FrSb2 [No. 12] / r²SCAN+rVV10 / electron effective mass along [010] 0.12 m_e / out-of-plane (⊥ ab) electron effective mass m* 0.25 m_e / electron effective mass along a 0.97 m_e
InTi2N MAX phase / DFT-r2SCAN / V/N 14 Å³ per atom
SrCa8Sb6 [R-3] / r²SCAN+rVV10 / compression modulus 34 GPa
BiCa4PO (112) surface [No. 107], top layer half a layer of O, then Bi and, on the other side, top layer half a layer of O, then P / DFT-r2SCAN / average surface energy of the two slab faces 0.87 J/m2 / mean direction-averaged surface stress (tensile positive) 0.0 N/m
TiSi2(111) (Fddd) grown on VN(100) / r²SCAN+rVV10 / work of separation per unit area 1.28 J/m2 / shortest nearest-neighbour distance across the interface 1.77 Å / contact potential difference 0.84 eV
Sn2Cs3Br3Cl4 [No. 71] / r²SCAN+rVV10 / VB1–VB2 splitting 0.51 eV
HgAg4Si2S7 [No. 9] / DFT-r2SCAN / shear modulus G 14.5 GPa / Young's modulus 40.0 GPa / Poisson's ratio ν 0.37 / density ρ 4.96 g/cc / bulk modulus (K) 52.3 GPa / AU 0.19
ZnHg3STe3 [No. 160], -1.2% equibiaxial strain in (11-20) / DFT (LDA) (remark: doubtful: the gap is so narrow that the bands may be crossed or inverted) / calculated minimum direct energy gap 0.045 eV
ordered ZrI1.5Br1.5 [No. 189] / r²SCAN+rVV10 / mean Bader effective charge QB of Zr 1.77 e / mean Bader effective charge QB of I -0.57 e / mean Bader effective charge QB of Br -0.61 e
Al7Ga2As9 [No. 185] / DFT-HSE06 / calculated bandgap energy 2.2 eV
CaTiVP3O12 [No. 9] / r²SCAN+U shifted to the HSE06 gap / calculated excess of the optical onset over the energy gap 0.07 eV / lowest photon energy with direct absorption coefficient α_dir ≥ 10 μm⁻¹ 2.92 eV / 589 nm absorption coefficient due to k-conserving transitions 0.00 per μm / maximum theoretical PV efficiency for a 0.5-micrometer-thick absorber (direct absorption only) 7.5 %
In2SrS4 [No. 70] / r²SCAN+rVV10 and r²SCAN / Fröhlich coupling constant α for electrons 1.02 / stabilisation energy of the electron polaron 34 meV / electron-polaron mass m_pol 0.34 m_e / mean longitudinal optical phonon energy 33 meV